DFT results

At the the bands' velocities (r²SCAN, with PBEsol's spin-orbit correction) level, Zr6IrSb2 (space group P-62m) shows a plasma energy ħω_p calculated with r2SCAN, including any SOC shift of 3.29 eV.